Simulation summary

Li12Mo6O23Se (P1) by DFT-HSE06 → theoretical direct band gap 4.10 eV, theoretical E_gap with SO coupling 4.01 eV, mass density 3.11 g cm⁻³, E_compound − E_competing phases 27 meV/atom
perovskite KMgF3 (Pm-3m) by DFT-HSE06 → theoretical direct band gap 9.76 eV
tetragonal Ba2AgPtO6 (I4/m, no. 87) by DFT-HSE06 → theoretical direct band gap 0.63 eV
monoclinic LiBaVF6 (C2, no. 5) by r²SCAN+U → theoretical direct band gap 1.92 eV
orthorhombic C6H7NO3S (Pca2_1, no. 29) by DFT-HSE06 → theoretical direct band gap 5.52 eV, theoretical E_gap with SO coupling 5.51 eV
monoclinic KAgYBr6 (C2, no. 5) by r²SCAN+rVV10 → theoretical direct band gap 0.54 eV
PbGe2Br6 (C2/m) by DFT-HSE06 → theoretical direct band gap 3.04 eV, theoretical E_gap with SO coupling 2.84 eV, theoretical minimum direct band gap with spin-orbit coupling 2.85 eV
triclinic C14H13N5O2S (P-1, no. 2) by DFT-HSE06 → theoretical direct band gap 2.31 eV, theoretical E_gap with SO coupling 2.28 eV
trigonal MgNi(OH)2Cl2 (P3m1, no. 156) by r²SCAN+U+rVV10 → theoretical direct band gap 3.94 eV
triclinic KAg2(SeO3)2 (P-1, no. 2) by DFT-HSE06 → theoretical direct band gap 0.90 eV
orthorhombic ZnMnO3 (Pnma, no. 62) by DFT-HSE06 → theoretical direct band gap 3.09 eV
Sr5Bi2Te2S6 (P-3m1) by DFT-HSE06 → theoretical direct band gap 1.60 eV, theoretical E_gap with SO coupling 0.60 eV, theoretical minimum direct band gap with spin-orbit coupling 0.60 eV
monoclinic Ba2SrNpS6 (P2_1/c, no. 14) by DFT-HSE06 → theoretical direct band gap 1.76 eV
cubic AsTeCl (F-43m, no. 216) by DFT-HSE06 → theoretical direct band gap 1.83 eV
tetragonal Tl2ReBr2Cl4 (I4/mmm, no. 139) by DFT-HSE06 → theoretical direct band gap 2.90 eV
CdSO3 (P21/c) by DFT-HSE06 → theoretical direct band gap 5.23 eV, theoretical E_gap with SO coupling 4.93 eV
monoclinic Rb2NaPuBr6 (P2_1/c, no. 14) by r²SCAN+rVV10 → theoretical direct band gap 1.11 eV, theoretical E_gap with SO coupling 0.96 eV
orthorhombic LiSbOS (Pca2_1, no. 29) by DFT-HSE06 → theoretical direct band gap 2.11 eV, theoretical E_gap with SO coupling 2.08 eV, theoretical minimum direct band gap with spin-orbit coupling 2.09 eV
orthorhombic KLi2CrH6 (Pnnm, no. 58) by DFT-HSE06 → theoretical direct band gap 3.94 eV
monoclinic K2PmPuTe4 (P2/m, no. 10) by DFT-HSE06 (remark: 4f levels left out) → theoretical direct band gap 1.84 eV
K2Na3InO4 (Pnnm) by DFT-HSE06 → theoretical direct band gap 3.51 eV, theoretical E_gap with SO coupling 3.51 eV
rhombohedral MgZrO3 (magnesium zirconium trioxide) (R3c, no. 161) by DFT-HSE06 → theoretical direct band gap 6.46 eV, theoretical E_gap with SO coupling 6.44 eV
scheelite-type terbium chromate(V) by DFT-HSE06 (remark: 4f levels left out) → theoretical direct band gap 2.60 eV
BaLaO2I (P21/m) by DFT-HSE06 → theoretical direct band gap 5.04 eV, theoretical E_gap with SO coupling 4.84 eV, theoretical minimum direct band gap with spin-orbit coupling 4.87 eV